Simulation summary

When CaPd5 [P6/mmm, No. 191] is calculated with DFT (LDA), the density of states N(E) averaged over approximately EF ± 0.2 eV is 0.823 states/eV per atom.